Calculated properties

* hexagonal Ni₂ZrSb (P6₃/mmc, no. 194), (0001) surface plane, terminated by Ni over Sb and, on the other side, terminated by Zr over Ni: r²SCAN mean surface energy 1.90 J/m², mean tensile surface stress averaged over directions 0.2 N/m
* orthorhombic NaZnCo₂F₈ (Cmmm, no. 65): r2SCAN+U energy above hull 29 meV/atom, density 4.19 g/cm³
* Tl3Mg2NpSe6 (C2/m): r2SCAN+rVV10 energy above hull 53 meV/atom, cohesive energy 3.69 eV/atom, density 7.20 g/cm³
* monoclinic LaZr₂NbO₈ (C2, no. 5), neutral Zr-site vacancy (V_Zr) (4-fold site), 24-atom supercell, elemental reference states: TM (remark: doubtful: it includes the strain energy of another functional's geometry) formation energy 14.7 eV
* monoclinic AgAuSe (C2/m, no. 12): r²SCAN colour CIELAB (L*) 66, colour CIELAB (a*) 3, colour CIELAB (b*) -1, colour CIELAB (C*) 3
* orthorhombic IrZn₃ (Pmmn, no. 59): r²SCAN resistivity times mean free path along worst axis 18.3 ×10⁻¹⁶ Ω m²
* monoclinic Sr₂₆Zn₁₂HfO₄₀ (Cm, no. 8), (1 0 1̄) surface plane: r²SCAN surface energy 0.8 J/m2
* orthorhombic PdAu₂Zn₆ (Immm, no. 71): r²SCAN colour CIELAB (L*) 91, colour CIELAB (a*) -1, colour CIELAB (b*) 10, colour CIELAB (C*) 10
* Ti2IrZn (Cmcm): r²SCAN density 9.82 g/cm³
* orthorhombic Ca₃PbTe₄ (Pmmm, no. 47): r2SCAN+rVV10 density 5.32 g/cm³, energy above competing phases 12 meV/atom, cohesive energy 4.03 eV/atom
* tetragonal PtAg₃Zn₄ (P4/mmm, no. 123): r²SCAN (remark: metallic, and in good metals electrons carry most of the heat) bulk over shear modulus 3.57, longitudinal sound speed 3.93 km/s, transverse sound speed 1.77 km/s, mean sound speed 2.00 km/s, Debye temperature 240 K, minimum lattice thermal conductivity 0.68 W/(m K)
* monoclinic Y₆P₅Te (C2/m, no. 12): r²SCAN elastic constant (C46) 19.1 GPa
* tetragonal Ba₂Ca₂Sb₂O (I4/mmm, no. 139): DD-r2SCANH with spin-orbit coupling excess of the least direct gap over the band gap by DD-r2SCANH 0.00 eV
* Ta4Ru5Ge (P4/mmm): r²SCAN mean interband ε2 from 800 to 2500 nm 36
* monoclinic CsCe(BO₃)(CO₃) (Cc, no. 9): r2SCAN+rVV10 net magnetic moment 0.0 μB/atom
* TiMo5Al2C4 (P3m1): PBEsol (remark: without LO-TO splitting) highest zone-center phonon frequency 677 cm-1